Calculated properties

When Pb2HfNbO6 (Fm-3m) is calculated with SevenNet-0 (machine-learned potential), the unit cell volume (Z = 4) is 565.1 Å³.
We ran r2SCAN on Ir2Sr3O8 (P-62c, hexagonal) and found that its unit cell volume is 1105 Å³ and its number of atoms in the cell is 78.
We ran optB86b-vdW on TiO2 (P6222) and found that its cell volume is 179.4 Å³, its number of atoms in the cell is 9 and its volume per atom is 19.93 Å³.
When ZnNiBa (P6_3/mmc, hexagonal) is calculated with r2SCAN, the unit-cell volume is 147.8 Å³ and the number of atoms in the cell is 6.
We ran r²SCAN+rVV10 on AlHgCuI6 (C2, monoclinic) and found that its cell volume (Z = 4) is 1503 Å³ and its volume per atom is 41.76 Å³.
When AgNiRhIr (Cmm2, orthorhombic) is calculated with PBEsol, the volume of the conventional unit cell is 111.6 Å³, the number of formula units Z is 2 and the volume per atom is 13.95 Å³.
We ran PBEsol on Co5BSi2 (I4/mcm, tetragonal) and found that its cell volume V (32 atoms) is 311.5 Å³.
We ran PBE on ZrSc3N4 (Pm-3m) and found that its volume of the conventional unit cell is 92.80 Å³ and its number of atoms in the cell is 8.
We ran r2SCAN on ZrGe2 (P6_222, hexagonal) and found that its volume of the conventional unit cell (9 atoms) is 162.7 Å³.
We ran Stillinger-Weber (force field) on Zn6SeTe5 (C2, monoclinic) and found that its unit-cell volume (24 atoms) is 656.7 Å³.
When AlB2-type YB2 is calculated with MACE-MPA-0 (machine-learned potential), the unit cell volume is 35.85 Å³ and the number of atoms in the cell is 3.
We ran PBE on CsPdPS4 (I4/mcm) and found that its unit cell volume (Z = 4) is 969.1 Å³.
When Sr3Ga10TiO20 (C2/m) is calculated with r2SCAN, the unit-cell volume (68 atoms) is 875.2 Å³.
We ran PBE+D3(BJ) on AlB5As6 (Amm2, orthorhombic) and found that its unit cell volume (24 atoms) is 444.5 Å³ and its volume per atom is 18.52 Å³.
When Mo4VSi3 (I4/mcm, tetragonal) is calculated with r2SCAN, the volume of the unit cell is 444.3 Å³ and the number of formula units Z is 4.
When IrHf (P4/mmm, tetragonal) is calculated with SevenNet-l3i5 (machine-learned potential), the unit-cell volume (2 atoms) is 35.10 Å³ and the volume per atom is 17.55 Å³.
When AlMnLa2O6 (P2_1/c, monoclinic) is calculated with r²SCAN+U, the volume of the unit cell is 230.6 Å³, the number of atoms in the cell is 20 and the volume per atom is 11.53 Å³.
We ran r2SCAN on willemite-II Si3N4 and found that its unit cell volume is 267.1 Å³ and its number of formula units Z is 4.
When Al3In3Ti2 (Pmmm, orthorhombic) is calculated with r2SCAN, the unit cell volume is 145.3 Å³ and the number of formula units Z is 1.
When Ba2SO (Pnnm) is calculated with SevenNet-l3i5 (machine-learned potential), the unit-cell volume (8 atoms) is 225.0 Å³ and the volume per atom is 28.12 Å³.
When cubic double perovskite WCdSr2O6 (Fm-3m, cubic) is calculated with r2SCAN, the conventional cell volume (40 atoms) is 556.7 Å³.
When Zn3Ti4 (P6/mmm, hexagonal) is calculated with r2SCAN, the unit cell volume is 107.5 Å³ and the number of formula units Z is 1.
We ran r2SCAN on Y2TaN3 (C2/m) and found that its volume of the conventional unit cell (Z = 4) is 308.2 Å³ and its volume per atom is 12.84 Å³.
We ran r2SCAN on MoO3 (P-42_1m, tetragonal) and found that its cell volume (16 atoms) is 226.7 Å³ and its volume per atom is 14.17 Å³.